## orthorhombic Cu2ZnGeTe3Se (Amm2), Cm order with 42% unlike pairs
PBEsol results
energy difference ΔE with respect to the Cm arrangement having 50% dissimilar-atom pairs: 7.844 meV per atom